Computed values

crystal, symmetry, theory, result
CaMnSiO4, Pnma, r2SCAN+U, rms displacement along one axis at 0 K (Ca) 0.046 Å; rms displacement along one axis at 0 K (Mn) 0.046 Å; rms displacement along one axis at 0 K (Si) 0.042 Å; rms displacement along one axis at 0 K (O) 0.056 Å
AsCrMn, P4/nmm, r²SCAN, rms displacement along one axis at 0 K (Cr) 0.046 Å; rms displacement along one axis at 0 K (Mn) 0.050 Å; rms displacement along one axis at 0 K (As) 0.041 Å
Fe3Al2Si3O12, Cc, r2SCAN+U, rms displacement along one axis at 0 K (Fe) 0.046 Å; rms displacement along one axis at 0 K (Al) 0.042 Å; rms displacement along one axis at 0 K (Si) 0.039 Å; rms displacement along one axis at 0 K (O) 0.052 Å
GeO₁₂Pb₂Se₄, P2₁/c, r²SCAN, rms displacement along one axis at 0 K (Pb) 0.037 Å; rms displacement along one axis at 0 K (Ge) 0.036 Å; rms displacement along one axis at 0 K (Se) 0.039 Å; rms displacement along one axis at 0 K (O) 0.062 Å
La₃O₆Y, R-3, r²SCAN, rms displacement along one axis at 0 K (La) 0.032 Å; rms displacement along one axis at 0 K (Y) 0.035 Å; rms displacement along one axis at 0 K (O) 0.060 Å
Mg₂MnN₂, C2/m, r²SCAN, rms displacement along one axis at 0 K (Mg) 0.051 Å; rms displacement along one axis at 0 K (Mn) 0.042 Å; rms displacement along one axis at 0 K (N) 0.053 Å
scheelite-type AgTcO4, I41/a, r²SCAN, rms displacement along one axis at 0 K (Ag) 0.048 Å; rms displacement along one axis at 0 K (Tc) 0.040 Å; rms displacement along one axis at 0 K (O) 0.068 Å
Yb2Sn, P63/mmc, r²SCAN, rms displacement along one axis at 0 K (Yb) 0.040 Å; rms displacement along one axis at 0 K (Sn) 0.040 Å
Hf₂SSe₃, P-3m1, r2SCAN+rVV10, rms displacement along one axis at 0 K (Hf) 0.035 Å; rms displacement along one axis at 0 K (Se) 0.040 Å; rms displacement along one axis at 0 K (S) 0.049 Å
Cu₂SiTe₃, Cc, r2SCAN+rVV10, rms displacement along one axis at 0 K (Cu) 0.051 Å; rms displacement along one axis at 0 K (Si) 0.051 Å; rms displacement along one axis at 0 K (Te) 0.039 Å
monoclinic Cu2SiS3, Cc, r²SCAN, rms displacement along one axis at 0 K (Cu) 0.053 Å; rms displacement along one axis at 0 K (Si) 0.048 Å; rms displacement along one axis at 0 K (S) 0.049 Å
Co₆O₁₁Sr, P6₃/mmc, r2SCAN+U, rms displacement along one axis at 0 K (Sr) 0.040 Å; rms displacement along one axis at 0 K (Co) 0.034 Å; rms displacement along one axis at 0 K (O) 0.050 Å
AlCsH₈N₄, P4/n, r2SCAN+rVV10, rms displacement along one axis at 0 K (Cs) 0.051 Å; rms displacement along one axis at 0 K (Al) 0.056 Å; rms displacement along one axis at 0 K (N) 0.081 Å; rms displacement along one axis at 0 K (H) 0.151 Å